DFT results

Task: estimate the MS0 result for Ag2 S3 Si1 (Cc) (ε_[010] = -2%, uniaxial).
Answer: energy relative to the unstrained cell 1.617 meV/atom and uniaxial stress, positive in tension -1.142 GPa

Task: estimate the HSE06+D3(BJ) result for In4PbGe3Te4 (Pm) (+2.25% biaxial strain in the (001) plane, other dimensions held).
Answer: energy relative to the unstrained cell 7.218 meV/atom and mean in-plane stress, positive in tension 1.666 GPa

Task: estimate the DFT (r2SCAN) result for ordered Si0.5Sn0.5 (P-6m2) (-1% (0001) biaxial strain).
Answer: energy relative to the unstrained cell 2.705 meV/atom and mean in-plane stress, positive in tension -1.635 GPa

Task: estimate the PET-MAD-S 1.6 (machine-learned potential) result for barium hexafluoroplumbate (BaPbF6) (R-3) ([1-100]–[0001] shear strain: +4.5%).
Answer: energy relative to the unstrained cell 1.374 meV/atom and shear stress 0.668 GPa

Task: estimate the EAM (force field) result for Mo4WAl (C2/m) (+1% biaxial strain in the (001) plane).
Answer: energy relative to the unstrained cell 3.731 meV/atom and mean in-plane stress, positive in tension 3.710 GPa

Task: estimate the MACE-MPA-0 (machine-learned potential) result for Fe5 Ga1 Ge1 Mn1 (Amm2) (+1.5% [010] uniaxial strain, lateral dimensions fixed).
Answer: energy relative to the unstrained cell 1.908 meV/atom and uniaxial stress, positive in tension 3.238 GPa

Task: estimate the DFT-PBEsol result for As5 Ga6 P1 (Cm) (-2% (010) biaxial strain).
Answer: energy relative to the unstrained cell 9.239 meV/atom and mean in-plane stress, positive in tension -3.267 GPa

Task: estimate the DFT-PBEsol result for Rb1 Sc1 Te2 (P63/mmc) (+0.8% (0001) biaxial strain).
Answer: energy relative to the unstrained cell 0.803 meV/atom and mean in-plane stress, positive in tension 0.486 GPa

Q: What does PET-OMat-S (machine-learned potential) give for N1 Zr2 (I41/amd) (+1.5% (001) biaxial strain)?
A: The energy relative to the unstrained cell is 7.371 meV/atom and the mean in-plane stress, positive in tension is 4.598 GPa.

Task: estimate the r2SCAN+D3(BJ) result for Mo3S4Te2 (P3m1) (-1% biaxial strain in the (0001) plane).
Answer: energy relative to the unstrained cell 3.360 meV/atom and mean in-plane stress, positive in tension -2.478 GPa

Q: What does r2SCAN+rVV10 give for SrPdH4 (Immm) (+3% shear strain between [001] and [100])?
A: The energy relative to the unstrained cell is 0.388 meV/atom and the shear stress is 0.341 GPa.

Q: What does PET-OMAD-S+D3(BJ) (machine-learned potential) give for Cd2 Mg1 S6 Zn3 (P3m1) (+2% (11-20) biaxial strain)?
A: The energy relative to the unstrained cell is 5.968 meV/atom and the mean in-plane stress, positive in tension is 2.297 GPa.

Q: What does PET-MAD-S 1.6 (machine-learned potential) give for Ir1 Pt10 Rh1 (C2/m) (+4.5% (001) biaxial strain)?
A: The energy relative to the unstrained cell is 31.19 meV/atom and the mean in-plane stress, positive in tension is 6.588 GPa.

Task: estimate the BEEF-vdW result for LiVTe2 (P63/mmc) (+2% biaxial strain in the (0001) plane).
Answer: energy relative to the unstrained cell 5.308 meV/atom and mean in-plane stress, positive in tension 2.021 GPa

Task: estimate the r2SCAN-L result for As1 B2 P1 (Pmc21) (-1.2% (001) biaxial strain).
Answer: energy relative to the unstrained cell 5.164 meV/atom and mean in-plane stress, positive in tension -5.330 GPa

Task: estimate the PET-OMat-S (machine-learned potential) result for Fe11 Ir4 Mn1 (Pm-3m) (-1.6% (001) biaxial strain).
Answer: energy relative to the unstrained cell 4.656 meV/atom and mean in-plane stress, positive in tension -3.633 GPa

Task: estimate the r2SCAN+D3(BJ) result for copper gallium telluride (CuGaTe2) (Pm) (+1.6% (001) biaxial strain).
Answer: energy relative to the unstrained cell 3.061 meV/atom and mean in-plane stress, positive in tension 1.218 GPa

Q: What does PET-OMat-S (machine-learned potential) give for Ga1 Ir2 Ti1 (I4/mmm) (-3% [001] uniaxial strain, lateral dimensions fixed)?
A: The energy relative to the unstrained cell is 12.70 meV/atom and the uniaxial stress, positive in tension is -9.559 GPa.

Q: What does SevenNet-0 (machine-learned potential) give for ordered Sn0.3Si0.7 (I-4m2) (-0.5% (001) biaxial strain)?
A: The energy relative to the unstrained cell is 0.290 meV/atom and the mean in-plane stress, positive in tension is -0.388 GPa.

Q: What does PET-OMAD-S (machine-learned potential) give for Lu1 Ni3 Si2 (P6/mmm) (+1.5% (0001) biaxial strain)?
A: The energy relative to the unstrained cell is 4.295 meV/atom and the mean in-plane stress, positive in tension is 3.323 GPa.

Task: estimate the PET-OMat-S (machine-learned potential) result for Cd1 Se3 Te1 Zn3 (Pmm2) (+2.4% [010] uniaxial strain, lateral dimensions fixed).
Answer: energy relative to the unstrained cell 3.868 meV/atom and uniaxial stress, positive in tension 1.901 GPa

Q: What does DFT-PBEsol give for InN (F-43m) (-1.5% biaxial strain in the (110) plane)?
A: The energy relative to the unstrained cell is 5.247 meV/atom and the mean in-plane stress, positive in tension is -3.629 GPa.

Task: estimate the rigid-ion Morse (force field) result for triclinic CaGe2O5 (+2% (010) biaxial strain) (remark: doubtful).
Answer: energy relative to the unstrained cell 8.324 meV/atom and mean in-plane stress, positive in tension 5.486 GPa

Q: What does AM05 give for ordered Sn0.25Si0.75 (Cmcm) (-0.75% (100) biaxial strain) (remark: doubtful)?
A: The energy relative to the unstrained cell is 0.931 meV/atom.

Task: estimate the MEAM (force field) result for Pt3Al (Pm-3m) (+1.6% biaxial strain in the (110) plane, other dimensions held).
Answer: energy relative to the unstrained cell 13.25 meV/atom and mean in-plane stress, positive in tension 8.728 GPa

Task: estimate the SevenNet-l3i5 (machine-learned potential) result for Ge1 Sb1 Zr1 (P4/nmm) (+2% [001] uniaxial strain, lateral dimensions fixed).
Answer: energy relative to the unstrained cell 4.742 meV/atom and uniaxial stress, positive in tension 3.451 GPa

Task: estimate the MACE-MPA-0 (machine-learned potential) result for SnS2 (Fd-3m) (+5.4% shear strain between [001] and [110]).
Answer: energy relative to the unstrained cell 7.385 meV/atom and shear stress 1.843 GPa

Task: estimate the MACE-MPA-0 (machine-learned potential) result for Ba2 Lu2 O5 (Ima2) (+0.75% (100) biaxial strain).
Answer: energy relative to the unstrained cell 0.855 meV/atom and mean in-plane stress, positive in tension 0.997 GPa

Task: estimate the optB88-vdW result for cuprite cuprous oxide (ε_[111] = +2.25%, uniaxial).
Answer: energy relative to the unstrained cell -0.185 meV/atom and uniaxial stress, positive in tension 0.009 GPa

Task: estimate the WC result for Ge3 Si2 Sn1 (I-4m2) (ε_[001] = +2%, uniaxial).
Answer: energy relative to the unstrained cell 2.575 meV/atom and uniaxial stress, positive in tension 1.823 GPa

Task: estimate the DFT (r2SCAN) result for beta-tin (-3.6% [100] uniaxial strain, lateral dimensions fixed) (remark: doubtful).
Answer: energy relative to the unstrained cell 8.717 meV/atom

Q: What does DFT-PBEsol give for stannite Cu2CdSnTe4 (-2.4% (110) biaxial strain)?
A: The energy relative to the unstrained cell is 9.539 meV/atom and the mean in-plane stress, positive in tension is -2.123 GPa.